Computed values

WPdSi (F-43m) was studied in DFT (PBEsol), where its conventional cell volume equals 198.9 Å³, its number of atoms in the cell equals 12 and its volume per atom equals 16.57 Å³. Within r2SCAN+rVV10, Ag2CdGeS4 (I-4) is found to have a conventional cell volume of 363.4 Å³ and a number of atoms in the cell of 16. Within DFT (PBEsol), B2 nickel monoaluminide is found to have a conventional cell volume (Z = 1) of 23.44 Å³. TcCo2Ga4 (R-3m) was studied in r2SCAN meta-GGA, where its conventional cell volume (hexagonal axes) equals 287.9 Å³, its number of atoms in the cell equals 21 and its volume per atom equals 13.71 Å³.